DFT results

1. Ti4GeN2 [Cmcm]: DFT-r2SCAN formation energy from the elements -1.41 eV atom⁻¹
2. trigonal GaIn5P4Sb2 [P3m1]: DFT-PBEsol elastic modulus C44 23.06 GPa, Poisson's ratio (Voigt–Reuss–Hill average) 0.303, HV (empirical estimate) 3.870 GPa, isotropic aggregate VP 4.213 km s⁻¹, polycrystalline shear wave velocity 2.239 km s⁻¹, Debye temperature (elastic) 247.2 K
3. Sn2TeS3 [C2/m], N on S's site, site 4i at 0.03 0 0.83, in the growth that favours it most: r2SCAN+rVV10 with HSE06 band edges formation energy in the +1 charge state with the Fermi level at the valence band maximum 2.18 eV, formation energy in the -1 charge state with the Fermi level at the valence band maximum 3.53 eV
4. monoclinic InPdBa3 [C2/m]: DFT-r2SCAN C11 29.1 GPa, C12 15.0 GPa, C13 10.6 GPa, C22 25.7 GPa, C23 16.6 GPa, C33 33.3 GPa
5. monoclinic CuNiCa4 [C2/c]: DFT-r2SCAN Ca–Ni nearest-neighbor distance 2.87 Å, Ca–Cu nearest-neighbor distance 2.97 Å
6. ScRu–O-terminated diamond(100) interface: DFT-r2SCAN γ_int -5.79 J m⁻²
7. trigonal Mo3InLiO8 [P3m1], substitutional vanadium impurity at the lithium site, growth conditions most conducive to defect formation: r2SCAN with HSE06 band edges (remark: further charges may be stable) formation energy in the +2 charge state with the Fermi level at the valence band maximum -1.91 eV, formation energy in the +1 charge state with the Fermi level at the valence band maximum -0.69 eV
8. tetragonal CrFeTeO6 [P42nm], 600 K: r2SCAN+U median MFP of heat-carrying phonons 40 nm, v_median of heat-carrying phonons 4.1 km s⁻¹, median lifetime of the phonons responsible for heat conduction 7.7 ps
9. monoclinic Au4AgBa8 [C2/m]: DFT-r2SCAN average Ba Bader charge 0.93 e, average Ag Bader charge -1.51 e, average Au Bader charge -1.48 e
10. NbMnCo [Imma]: DFT-r2SCAN C11 284 GPa, C12 76.8 GPa, C13 140 GPa, C22 359 GPa, C23 99.5 GPa, C33 337 GPa
11. tetragonal ordered CdSe0.5Te0.5 [P4/nmm]: DFT (LDA) electronic DOS in a window of about ±0.2 eV centered on the Fermi energy 0.334 states/eV per atom
12. cubic Pu2La2O7 [Fd-3m]: DFT-r2SCAN spontaneous magnetization 0.54 T
13. NiGa2Al6 [Immm]: DFT-r2SCAN shear modulus 38.3 GPa, Young's modulus 100 GPa, Poisson's ratio ν 0.31, calculated density 3.88 g cm⁻³, hydrostatic bulk modulus 87.3 GPa, universal elastic anisotropy index 1.0
14. Pb2Sn2Se2TeS [Cm], +0.8% uniaxial strain along [010]: PET-OMAD-S (machine-learned potential) lowest ω_opt(Γ) (< 0 if imaginary) 26.43 cm^-1
15. ReB2 on 4H-SiC(0001): r2SCAN with HSE06 band edges (remark: this method failed its lab check) n-type Schottky barrier 0.44 eV, p-type Schottky barrier 2.70 eV
16. Pb3S2Se [C2/c]: HISS+SOC (remark: doubtful) mh* (harmonic average over directions) 0.082 m_e